Computed values

crystal	space group	method	result
monoclinic As2NSSr6	P2_1/c	r²SCAN+rVV10	energy above the convex hull 77 meV atom⁻¹; energy of cohesion 3.90 eV atom⁻¹; electronic density of states at the Fermi level N(E_F) 0.27 per eV per atom; Sommerfeld parameter γ from the bare DOS at E_F 6.4 mJ/(mol K²); calculated density 4.12 g/cc
Ag4PdF5	I4/m	r2SCAN meta-GGA	energy above the convex hull 38 meV atom⁻¹; energy of cohesion 3.12 eV atom⁻¹; electronic density of states at the Fermi level N(E_F) 0.12 per eV per atom; Sommerfeld parameter γ from the bare DOS at E_F 2.8 mJ/(mol K²); calculated density 7.16 g/cc
cubic Fe2GeZr	Fm-3m	r2SCAN meta-GGA	energy above the convex hull 348 meV atom⁻¹; energy of cohesion 4.84 eV atom⁻¹; electronic density of states at the Fermi level N(E_F) 0.69 per eV per atom; Sommerfeld parameter γ from the bare DOS at E_F 6.48 mJ/(mol K²); calculated density 8.08 g/cc
orthorhombic LaO6Rh2Sr	Pmn2_1	r2SCAN meta-GGA	energy above the convex hull 2 meV atom⁻¹; energy of cohesion 5.49 eV atom⁻¹; electronic density of states at the Fermi level N(E_F) 0.39 per eV per atom; Sommerfeld parameter γ from the bare DOS at E_F 9.1 mJ/(mol K²); calculated density 7.12 g/cc
hexagonal MnSb2Ti6	P-62m	r2SCAN meta-GGA	energy above the convex hull 34 meV atom⁻¹; energy of cohesion 4.42 eV atom⁻¹; electronic density of states at the Fermi level N(E_F) 0.70 per eV per atom; Sommerfeld parameter γ from the bare DOS at E_F 14.85 mJ/(mol K²); calculated density 6.11 g/cc; DFT+SOC formation energy -0.376 eV atom⁻¹
hexagonal AuGaU	P6_3/mmc	r2SCAN meta-GGA	energy above the convex hull 0.0 meV atom⁻¹; energy of cohesion 4.37 eV atom⁻¹; electronic density of states at the Fermi level N(E_F) 0.47 per eV per atom; Sommerfeld parameter γ from the bare DOS at E_F 3.30 mJ/(mol K²); calculated density 14.13 g/cc; DFT+SOC formation energy -0.472 eV atom⁻¹
tetragonal AlNi15Sb4	P4/mmm	r2SCAN meta-GGA	energy above the convex hull 28 meV atom⁻¹; energy of cohesion 4.34 eV atom⁻¹; electronic density of states at the Fermi level N(E_F) 0.65 per eV per atom; Sommerfeld parameter γ from the bare DOS at E_F 30.6 mJ/(mol K²); calculated density 9.46 g/cc; DFT+SOC formation energy -0.156 eV atom⁻¹
rhombohedral H2I2Pa	R-3m	r²SCAN+rVV10	energy above the convex hull 0.0 meV atom⁻¹; energy of cohesion 3.76 eV atom⁻¹; electronic density of states at the Fermi level N(E_F) 0.11 per eV per atom; Sommerfeld parameter γ from the bare DOS at E_F 1.35 mJ/(mol K²); calculated density 7.11 g/cc; DFT+SOC formation energy -0.862 eV atom⁻¹
orthorhombic AlBaBi2	Cmcm	r²SCAN+rVV10	energy above the convex hull 78 meV atom⁻¹; energy of cohesion 3.30 eV atom⁻¹; electronic density of states at the Fermi level N(E_F) 0.31 per eV per atom; Sommerfeld parameter γ from the bare DOS at E_F 2.92 mJ/(mol K²); calculated density 7.21 g/cc; DFT+SOC formation energy -0.514 eV atom⁻¹
Y5Sc	Cmmm	r2SCAN meta-GGA	energy above the convex hull 71 meV atom⁻¹; energy of cohesion 4.03 eV atom⁻¹; electronic density of states at the Fermi level N(E_F) 1.13 per eV per atom; Sommerfeld parameter γ from the bare DOS at E_F 16.02 mJ/(mol K²); calculated density 4.21 g/cc
tetragonal NiRu5V4	P4/mmm	r2SCAN meta-GGA	energy above the convex hull 45 meV atom⁻¹; energy of cohesion 5.73 eV atom⁻¹; electronic density of states at the Fermi level N(E_F) 0.78 per eV per atom; Sommerfeld parameter γ from the bare DOS at E_F 18.3 mJ/(mol K²); calculated density 9.70 g/cc
tetragonal Al3CuPd12	P4/mmm	r2SCAN meta-GGA	energy above the convex hull 60 meV atom⁻¹; energy of cohesion 4.46 eV atom⁻¹; electronic density of states at the Fermi level N(E_F) 0.83 per eV per atom; Sommerfeld parameter γ from the bare DOS at E_F 31.4 mJ/(mol K²); calculated density 10.23 g/cc
trigonal Br8Co2CuRb	P-3	r²SCAN+U+rVV10	energy above the convex hull 75 meV atom⁻¹; electronic density of states at the Fermi level N(E_F) 0.20 per eV per atom; Sommerfeld parameter γ from the bare DOS at E_F 5.5 mJ/(mol K²); calculated density 4.53 g/cc
trigonal F9Hg2KRb3	P-3m1	r2SCAN meta-GGA	energy above the convex hull 14 meV atom⁻¹; energy of cohesion 3.06 eV atom⁻¹; electronic density of states at the Fermi level N(E_F) 0.19 per eV per atom; Sommerfeld parameter γ from the bare DOS at E_F 6.8 mJ/(mol K²); calculated density 4.99 g/cc; DFT+SOC formation energy -2.266 eV atom⁻¹
orthorhombic CuN2Zr4	Cmcm	r2SCAN meta-GGA	energy above the convex hull 0.0 meV atom⁻¹; energy of cohesion 6.42 eV atom⁻¹; electronic density of states at the Fermi level N(E_F) 0.40 per eV per atom; Sommerfeld parameter γ from the bare DOS at E_F 6.65 mJ/(mol K²); calculated density 7.08 g/cc
RhCuAgZn	F-43m	r2SCAN meta-GGA	energy above the convex hull 108 meV atom⁻¹; energy of cohesion 3.53 eV atom⁻¹; electronic density of states at the Fermi level N(E_F) 0.23 per eV per atom; Sommerfeld parameter γ from the bare DOS at E_F 2.20 mJ/(mol K²); calculated density 10.25 g/cc
tetragonal GeMgRu	P4/nmm	r2SCAN meta-GGA	energy above the convex hull 0.0 meV atom⁻¹; energy of cohesion 4.33 eV atom⁻¹; electronic density of states at the Fermi level N(E_F) 0.31 per eV per atom; Sommerfeld parameter γ from the bare DOS at E_F 2.19 mJ/(mol K²); calculated density 6.36 g/cc
tetragonal Ge2NiRuY	I-4m2	r2SCAN meta-GGA	energy above the convex hull 26 meV atom⁻¹; energy of cohesion 5.25 eV atom⁻¹; electronic density of states at the Fermi level N(E_F) 0.45 per eV per atom; Sommerfeld parameter γ from the bare DOS at E_F 5.35 mJ/(mol K²); calculated density 7.84 g/cc
orthorhombic B2VW	Amm2	r2SCAN meta-GGA	energy above the convex hull 0.0 meV atom⁻¹; energy of cohesion 6.95 eV atom⁻¹; electronic density of states at the Fermi level N(E_F) 0.42 per eV per atom; Sommerfeld parameter γ from the bare DOS at E_F 4.00 mJ/(mol K²); calculated density 11.02 g/cc; DFT+SOC formation energy -0.686 eV atom⁻¹
tetragonal BSc5Se4	I4/m	r2SCAN meta-GGA	energy above the convex hull 26 meV atom⁻¹; energy of cohesion 5.27 eV atom⁻¹; electronic density of states at the Fermi level N(E_F) 0.38 per eV per atom; Sommerfeld parameter γ from the bare DOS at E_F 8.9 mJ/(mol K²); calculated density 4.70 g/cc
Ca3Mg4Au4	Immm	r2SCAN meta-GGA	energy above the convex hull 13 meV atom⁻¹; energy of cohesion 3.10 eV atom⁻¹; electronic density of states at the Fermi level N(E_F) 0.43 per eV per atom; Sommerfeld parameter γ from the bare DOS at E_F 11.1 mJ/(mol K²); calculated density 6.61 g/cc; DFT+SOC formation energy -0.677 eV atom⁻¹
Nb3V5	Cmmm	r2SCAN meta-GGA	energy above the convex hull 86 meV atom⁻¹; energy of cohesion 5.30 eV atom⁻¹; electronic density of states at the Fermi level N(E_F) 1.22 per eV per atom; Sommerfeld parameter γ from the bare DOS at E_F 23.04 mJ/(mol K²); calculated density 7.31 g/cc
SrY4Al5	P4/mmm	r2SCAN meta-GGA	energy above the convex hull 95 meV atom⁻¹; energy of cohesion 3.99 eV atom⁻¹; electronic density of states at the Fermi level N(E_F) 0.40 per eV per atom; Sommerfeld parameter γ from the bare DOS at E_F 9.5 mJ/(mol K²); calculated density 3.89 g/cc
La3Ce2PuN6	C2/m	r2SCAN meta-GGA	energy above the convex hull 12 meV atom⁻¹; energy of cohesion 5.90 eV atom⁻¹; electronic density of states at the Fermi level N(E_F) 0.55 per eV per atom; Sommerfeld parameter γ from the bare DOS at E_F 15.7 mJ/(mol K²); calculated density 8.30 g/cc; DFT+SOC formation energy -1.599 eV atom⁻¹
orthorhombic Ag2LaSb2	Cmcm	r²SCAN+rVV10	energy above the convex hull 39 meV atom⁻¹; energy of cohesion 3.88 eV atom⁻¹; electronic density of states at the Fermi level N(E_F) 0.31 per eV per atom; Sommerfeld parameter γ from the bare DOS at E_F 3.65 mJ/(mol K²); calculated density 8.09 g/cc; DFT+SOC formation energy -0.651 eV atom⁻¹
monoclinic Al9Ba2Ni3	C2/c	r2SCAN meta-GGA	energy above the convex hull 196 meV atom⁻¹; energy of cohesion 3.88 eV atom⁻¹; electronic density of states at the Fermi level N(E_F) 0.25 per eV per atom; Sommerfeld parameter γ from the bare DOS at E_F 8.4 mJ/(mol K²); calculated density 4.59 g/cc
monoclinic MgPd4Ta	C2/m	r2SCAN meta-GGA	energy above the convex hull 87 meV atom⁻¹; energy of cohesion 4.82 eV atom⁻¹; electronic density of states at the Fermi level N(E_F) 0.48 per eV per atom; Sommerfeld parameter γ from the bare DOS at E_F 6.78 mJ/(mol K²); calculated density 11.24 g/cc; DFT+SOC formation energy -0.471 eV atom⁻¹
tetragonal CIn2Pd2Rh4	P4/mmm	r2SCAN meta-GGA	energy above the convex hull 41 meV atom⁻¹; energy of cohesion 4.99 eV atom⁻¹; electronic density of states at the Fermi level N(E_F) 0.79 per eV per atom; Sommerfeld parameter γ from the bare DOS at E_F 16.83 mJ/(mol K²); calculated density 10.97 g/cc
monoclinic Al11LaPd	C2/m	r2SCAN meta-GGA	energy above the convex hull 53 meV atom⁻¹; energy of cohesion 3.94 eV atom⁻¹; electronic density of states at the Fermi level N(E_F) 0.42 per eV per atom; Sommerfeld parameter γ from the bare DOS at E_F 12.7 mJ/(mol K²); calculated density 3.98 g/cc
SrPdAuAl2	P4/nmm	r2SCAN meta-GGA	energy above the convex hull 24 meV atom⁻¹; energy of cohesion 4.06 eV atom⁻¹; electronic density of states at the Fermi level N(E_F) 0.41 per eV per atom; Sommerfeld parameter γ from the bare DOS at E_F 4.80 mJ/(mol K²); calculated density 7.17 g/cc; DFT+SOC formation energy -0.773 eV atom⁻¹
tetragonal MgRu2Sb2	I4/mmm	r2SCAN meta-GGA	energy above the convex hull 311 meV atom⁻¹; energy of cohesion 3.87 eV atom⁻¹; electronic density of states at the Fermi level N(E_F) 0.37 per eV per atom; Sommerfeld parameter γ from the bare DOS at E_F 4.35 mJ/(mol K²); calculated density 7.46 g/cc; DFT+SOC formation energy 0.012 eV atom⁻¹
TaVMoO6	P-31c	r²SCAN+U	energy above the convex hull 74 meV atom⁻¹; electronic density of states at the Fermi level N(E_F) 0.03 per eV per atom; Sommerfeld parameter γ from the bare DOS at E_F 0.63 mJ/(mol K²); calculated density 7.06 g/cc; DFT+SOC formation energy -2.580 eV atom⁻¹